First-principles data

## AlZn<sub>2</sub>Ag<sub>3</sub> (#65)
r2SCAN results
spectral reflectance R(λ) at 450 nm: 65 %
spectral reflectance R(λ) at 550 nm: 64 %
spectral reflectance R(λ) at 633 nm: 62 %
spectral reflectance R(λ) at 650 nm: 62 %

## BaSrCa2Au (P4/mmm)
r2SCAN results
spectral reflectance R(λ) at 450 nm: 57 %
spectral reflectance R(λ) at 550 nm: 49 %
spectral reflectance R(λ) at 633 nm: 58 %
spectral reflectance R(λ) at 650 nm: 58 %

## Pt<sub>2</sub>MnHf (#123)
r2SCAN results
spectral reflectance R(λ) at 450 nm: 40 %
spectral reflectance R(λ) at 550 nm: 51 %
spectral reflectance R(λ) at 633 nm: 47 %
spectral reflectance R(λ) at 650 nm: 47 %

## CaIrGa3Al (Pmma)
r2SCAN results
spectral reflectance R(λ) at 450 nm: 59 %
spectral reflectance R(λ) at 550 nm: 54 %
spectral reflectance R(λ) at 633 nm: 54 %
spectral reflectance R(λ) at 650 nm: 53 %